First-principles data

| Formula | Space group | System | Functional | Result | expt. |
|---|---|---|---|---|---|
| As2LaLi2Na | P-3m1 | - | r2SCAN with independent particles and G0W0's gap | ε∞ (IPA) 9.13 | - |
| Hf(AsO4)Cl | P4/nmm | gap: HSE06, wavelength: 589, thickness: 500 | r2SCAN with independent particles and HSE06's gap | ε∞ (IPA) 3.16 | - |
| MoSi2P2Te2 | P-6m2 | - | r2SCAN+rVV10 with independent particles and HSE06's gap | ε∞ (IPA) 12.03; polarization anisotropy of the absorption onset 0.50 eV; theoretical maximum solar cell efficiency for a film 500 nm thick 17.2 %; absorption coefficient at 589 nm 11.62 per μm | - |
| AlO6SbSn | P312 | gap: HSE06, wavelength: 589, thickness: 500 | r2SCAN with independent particles and HSE06's gap | ε∞ (IPA) 3.64 | - |
| BaHfN2 | P4/nmm | - | r2SCAN with independent particles and HSE06's gap | ε∞ (IPA) 6.19; polarization anisotropy of the absorption onset 0.49 eV; theoretical maximum solar cell efficiency for a film 500 nm thick 15.3 %; absorption coefficient at 589 nm 0.00 per μm | - |
| In2MgP4Sn | I-4 | gap: G0W0, wavelength: 589, thickness: 500 | r2SCAN+rVV10 with independent particles and G0W0's gap | ε∞ (IPA) 8.47 | - |
| NaCaTaS4 | Pnma | - | r2SCAN+rVV10 with independent particles and HSE06's gap | ε∞ (IPA) 4.62; V-number 13.1; polarization anisotropy of the absorption onset 0.09 eV; absorption coefficient at 589 nm 0.00 per μm | - |
| ClInS | R3m | - | r2SCAN+rVV10 with independent particles and r2SCAN+rVV10's gap | ε∞ (IPA) 5.03; V-number 11.9; polarization anisotropy of the absorption onset 0.23 eV | - |
| AsK3 | P6_3/mmc | - | an independent-particle absorption spectrum (r2SCAN, shifted to HSE06's gap) | ε∞ (IPA) 6.55; polarization anisotropy of the absorption onset 0.13 eV; computed absorption onset offset E_onset − Eg 0.13 eV | - |
| Ba2S4SeV | P-1 | gap: HSE06, wavelength: 589, thickness: 500 | r2SCAN+rVV10 with independent particles and HSE06's gap | ε∞ (IPA) 6.24 | - |
| LaO2Rb | R-3m | - | r2SCAN with independent particles and G0W0's gap | ε∞ (IPA) 3.29 | - |
| CsSbO2 | C2/c | - | an independent-particle absorption spectrum (r2SCAN, shifted to HSE06's gap) | ε∞ (IPA) 3.50; V-number 20.5; polarization anisotropy of the absorption onset 0.74 eV; birefringence (λ = 350 nm) 0.187; refractive index at 350 nm 2.12; computed absorption onset offset E_onset − Eg 0.05 eV | - |
| NaCl-type BaS | - | gap: HSE06, wavelength: 589, thickness: 500 | r2SCAN with independent particles and HSE06's gap | ε∞ (IPA) 4.35 | electronic permittivity 4.64 (rock-salt) |
| Li2Rb2Te4Ti | P4_2/mcm | gap: HSE06, wavelength: 589, thickness: 500 | r2SCAN+rVV10 with independent particles and HSE06's gap | ε∞ (IPA) 5.38 | - |
| NbBO4 | I41/amd | - | r2SCAN with independent particles and HSE06's gap | ε∞ (IPA) 4.99; V-number 27.1; polarization anisotropy of the absorption onset 0.20 eV; theoretical maximum solar cell efficiency for a film 500 nm thick 0.0 %; absorption coefficient at 589 nm 0.00 per μm | - |
| Tl2PoI6 | Fm-3m | - | r2SCAN+rVV10 with independent particles and r2SCAN+rVV10's gap | ε∞ (IPA) 7.46; polarization anisotropy of the absorption onset 0.00 eV | - |
| Ge2LiN3 | Cmc2_1 | - | r2SCAN+rVV10 with independent particles and HSE06's gap | ε∞ (IPA) 4.63; V-number 29.1; polarization anisotropy of the absorption onset 1.00 eV; theoretical maximum solar cell efficiency for a film 500 nm thick 1.5 %; absorption coefficient at 589 nm 0.00 per μm | - |
| CdMgP4Sn2 | I-4 | - | r2SCAN+rVV10 with independent particles and r2SCAN+rVV10's gap | ε∞ (IPA) 9.67; polarization anisotropy of the absorption onset 0.06 eV | - |
| S3SnSr | Pnma | - | an independent-particle absorption spectrum (r2SCAN, shifted to HSE06's gap) | ε∞ (IPA) 6.89; Δn(ω→0) in the IPA 0.124; n(0) (IPA) 2.62; polarization anisotropy of the absorption onset 0.33 eV; computed absorption onset offset E_onset − Eg 0.38 eV | - |
| Al2InP3 | Imm2 | gap: HSE06, wavelength: 589, thickness: 500 | r2SCAN+rVV10 with independent particles and HSE06's gap | ε∞ (IPA) 7.80 | - |
| NaP2Re | P6_3/mmc | - | r2SCAN+rVV10 with independent particles and G0W0's gap | ε∞ (IPA) 13.17; polarization anisotropy of the absorption onset 0.54 eV; theoretical maximum solar cell efficiency for a film 500 nm thick 29.5 %; absorption coefficient at 1064 nm 0.00 per μm | - |
| GaInS2 | R3m | - | r2SCAN+rVV10 with independent particles and r2SCAN+rVV10's gap | ε∞ (IPA) 6.97; polarization anisotropy of the absorption onset 1.12 eV | - |
| orthorhombic InS | Pnnm | - | r2SCAN with independent particles and rev-vdW-DF2's gap | ε∞ (IPA) 10.16; polarization anisotropy of the absorption onset 0.42 eV | - |
| F2O2Sn3 | P-42_1c | - | r2SCAN with independent particles and HSE06's gap | ε∞ (IPA) 3.75; V-number 15.1; polarization anisotropy of the absorption onset 0.02 eV; absorption coefficient at 589 nm 0.00 per μm | - |
| Al3AsSSe2 | Amm2 | - | r2SCAN+rVV10 with independent particles and HSE06's gap | ε∞ (IPA) 5.80; V-number 16.0; polarization anisotropy of the absorption onset 0.25 eV; theoretical maximum solar cell efficiency for a film 500 nm thick 1.3 %; absorption coefficient at 589 nm 0.00 per μm | - |
| Ba2O7Sn2Sr | I4/mmm | - | r2SCAN with independent particles and HSE06's gap | ε∞ (IPA) 3.73; V-number 35.9; polarization anisotropy of the absorption onset 0.02 eV; absorption coefficient at 589 nm 0.00 per μm | - |
| Zr2SnO5 | P21/c | - | r2SCAN with independent particles and HSE06's gap | ε∞ (IPA) 4.74; V-number 15.5; polarization anisotropy of the absorption onset 0.61 eV; theoretical maximum solar cell efficiency for a film 500 nm thick 1.4 %; absorption coefficient at 589 nm 0.00 per μm | - |
| K4CaZnSe4 | I222 | - | r2SCAN with independent particles and HSE06's gap | ε∞ (IPA) 3.91; V-number 13.4; polarization anisotropy of the absorption onset 0.11 eV; theoretical maximum solar cell efficiency for a film 500 nm thick 2.1 %; absorption coefficient at 589 nm 0.00 per μm | - |
| Te3Th | P2_1/m | - | r2SCAN+rVV10 with independent particles and G0W0's gap | ε∞ (IPA) 9.60 | - |
| Ga2Se2S | Cc | - | r2SCAN+rVV10 with independent particles and r2SCAN+rVV10's gap | ε∞ (IPA) 7.01; polarization anisotropy of the absorption onset 0.33 eV | - |
| Ba2CaO6Se | Fm-3m | - | r2SCAN with independent particles and G0W0's gap | ε∞ (IPA) 3.54; V-number 56.4; polarization anisotropy of the absorption onset 0.00 eV; absorption coefficient at 285 nm 0.00 per μm | - |
| Cd2O3Zn | Cmc2_1 | - | r2SCAN with independent particles and r2SCAN's gap | ε∞ (IPA) 6.46; polarization anisotropy of the absorption onset 0.15 eV | - |